First-principles data

Boltzmann equation in r²SCAN+rVV10 run on BaCu2GeS4 [P3121] finished: wave-like tunneling fraction of the lattice thermal conductivity at 300 K from r2SCAN with van der Waals corrections = 8.97 %, lattice thermal conductivity anisotropy ratio κ_max/κ_min at 300 K (BTE, r2SCAN) = 1.02, lowest principal lattice thermal conductivity at 300 K from the phonon Boltzmann equation with r2SCAN force constants = 2.13 W m-1 K-1, average frequency-normalised phonon broadening at 300 K from r2SCAN including dispersion interactions = 3.9 %, average lattice thermal conductivity at 300 K from the Boltzmann transport equation with r2SCAN = 2.17 W m-1 K-1